formula, space group, method, result
monoclinic AlGa3NAs3, "Cm, #8", GFN1-xTB (tight binding), unit cell volume 320.9 Å³; number of formula units Z 2
orthorhombic Ga2AlP3, "Imm2, #44", PBEsol, volume of the conventional unit cell (12 atoms) 242.7 Å³; volume per atom 20.22 Å³
hexagonal TlScTe2, "P63/mmc, #194", r²SCAN, cell volume (Z = 2) 258.2 Å³
LuSbO4, P4/nbm, PBEsol, unit-cell volume 142.3 Å³; number of atoms in the cell 12